Computed values

SnTiO4 (space group Pmmm) by DFT-r2SCAN -> unit cell volume 135.3 Å³, number of atoms in the cell 12
trigonal GaFeTeO6 (space group P-31c, no. 163) by r2SCAN+U -> conventional cell volume 190.4 Å³, number of formula units Z 2, volume per atom 10.58 Å³